First-principles data

Ti3B3N [Cmcm] by r2SCAN+rVV10 => net magnetic moment μ 0.0 μB/atom
K3CeSb2S8 [P21/c] by MVS => net magnetic moment μ 0.1 μB/atom